Within r²SCAN, ScFe2Pt9 in P4/mmm is found to have an average Bader charge of Sc of 1.72 e, an average Bader charge of Fe of 1.05 e and an average Bader charge of Pt of -0.42 e.
SrPtSb-type BaPtAs was studied in r2SCAN+rVV10, where its average Bader charge of Ba equals 1.33 e, its average Bader charge of Pt equals -0.85 e and its average Bader charge of As equals -0.49 e.